Calculated properties

Within r²SCAN+U+rVV10, CuMnCl$_6$ (C2/m) is found to have a hole mass (along [10−1]) of 1.4 m_e, a hole mass (at 2° from [101]) of 5.7 m_e and a hole mass (along b) of 38 m_e.
Cu$_2$InAlO$_4$ (P2/m) was studied in DFT (LDA), where its hole mass (harmonic mean over directions) equals 1.143 m_e.
Within r²SCAN+U shifted to the HSE06 gap, TiTaO$_4$ (Cmm2) is found to have a refractive index at 589 nm (along a) of 1.81, a refractive index at 589 nm (along b) of 2.20 and a refractive index at 589 nm (along c) of 2.34.
CuSi2P3 (Cc) was studied in DFT (r2SCAN), where its strongest infrared line equals 519 cm-1, its strongest infrared line's intensity equals 406 km/mol, its total infrared intensity equals 1708 km/mol and its highest polar longitudinal frequency equals 535 cm-1.
TaRuNi4 (F-43m) was studied in DFT (LDA) (remark: doubtful: it includes the strain energy of another functional's geometry), where its formation energy equals -0.21 eV per atom.
Ba$_2$ScMoO$_6$ (P4$_2$/mnm) was studied in r²SCAN+U, where its magnetisation equals 0.085 T.
Within ωB97X, Rb$_2$AgRhCl$_6$ (Fm$\bar{3}$m) is found to have a computed band gap of 7.42 eV.
Within DFT (r2SCAN), LuNiSi$_2$ (Cmcm) is found to have an electron phonon coupling lambda of 0.39, a three lowest branches share of lambda of 22 %, a superconducting temperature of 0.26 K, a superconducting temperature anisotropic of 0.31 K, a superconducting temperature by McMillan's formula of 0.31 K and a superconducting temperature by Allen and Dynes formula of 0.32 K.
Within hybrid DFT (HSE06), the (001) face of CuGaOS (P2$_1$/c) (14.7 Å film) is found to have a surface electron affinity of 3.78 eV.
Ti$_2$FeNiRh$_2$Al$_2$ (P$\bar{4}$m2) was studied in DFT (r2SCAN), where its mean Bader basin volume (Ti) equals 9.1 Å³, its mean Bader basin volume (Fe) equals 15.3 Å³, its mean Bader basin volume (Ni) equals 15.4 Å³, its mean Bader basin volume (Rh) equals 22.1 Å³ and its mean Bader basin volume (Al) equals 6.5 Å³.
CaGaAlS$_4$ (Cmcm) was studied in DFT (r2SCAN), where its quadrupole coupling size (Ga) equals 13.2 MHz, its highest NQR line (Ga) equals 7.37 MHz, its field gradient Vzz (Al) equals 0.97 ×10²¹ V/m², its field gradient's asymmetry (Al) equals 0.60, its quadrupole coupling size (Al) equals 3.43 MHz and its highest NQR line (Al) equals 0.969 MHz.
Ba$_2$Pd$_2$Cu (Immm) was studied in DFT (r2SCAN), where its colour CIELAB (L*) equals 71, its colour CIELAB (a*) equals 5, its colour CIELAB (b*) equals -2 and its colour CIELAB (C*) equals 5.
Within hybrid DFT (HSE06), Al$_6$BP$_7$ (R3m) is found to have a computed widest gap near the Fermi level of 1.856 eV and a computed gap between filled and empty levels of 1.856 eV.
NbRu$_3$ (I4/mmm) was studied in DFT (r2SCAN), where its mean Bader basin volume (Nb) equals 12.1 Å³ and its mean Bader basin volume (Ru) equals 15.4 Å³.
Within r²SCAN+SOC, electrons in the conduction band of Cs$_3$Mg$_2$Cl$_7$ (I4/mmm) is found to have a Seebeck coefficient at 600 K (doping 1e+18 per cm³) of -488 μV/K, a Seebeck coefficient at 600 K (doping 1e+19 per cm³) of -292 μV/K and a Seebeck coefficient at 600 K (doping 1e+20 per cm³) of -119 μV/K.
P on Ge's site in NbRhGe (F-43m) (in the growth that favours it most) was studied in r²SCAN with HSE06 band edges (remark: further charges may be stable), where its formation energy with Fermi level at valence band top (charge +1) equals -0.21 eV and its formation energy with Fermi level at valence band top (charge 0) equals 1.13 eV.
Within r²SCAN+rVV10, CsScGe$_2$Br$_8$ (P$\bar{3}$) is found to have a distance to the next valence band of 0.10 eV.
Within DFT (r2SCAN), Ti$_8$Ge$_3$N$_6$ (P$\bar{6}$m2) is found to have a density of 5.81 g/cm³, an energy above competing phases of 38 meV/atom, a cohesive energy of 6.07 eV/atom and a states at Fermi level of 0.44 per eV per atom.
Within DFT (r2SCAN), Ge$_9$Si (R3m) is found to have a shear modulus of 57 GPa and a Young's modulus of 136 GPa.
diberyllium carbide (Be$_2$C) (Fm$\bar{3}$m) was studied in PBE+D3, where its formation energy equals -0.26 eV per atom. As measured, it has a formation enthalpy of -0.405 eV/atom (298 K).
Within r²SCAN+rVV10, a film of Fm$\bar{3}$m CoSi$_2$(110) on Pn$\bar{3}$m SiC$_2$N$_4$(110) is found to have a shortest distance across of 1.90 Å and an interface dipole of 0.33 eV.
Y$_3$Ag$_4$AsS$_8$ (R$\bar{3}$m) was studied in DFT (r2SCAN) (remark: has imaginary modes; without LO-TO splitting), where its highest zone-center phonon equals 298 cm⁻¹.
Within r²SCAN+rVV10, Ba4In2O7 (Cmcm) is found to have an electron effective mass of 0.47 electron masses.
Ni$_3$Cu$_2$Ga$_2$ (C2/m) was studied in DFT (r2SCAN), where its reflectance (450 nm) equals 50 %, its reflectance (550 nm) equals 58 %, its reflectance (633 nm) equals 62 % and its reflectance (650 nm) equals 63 %.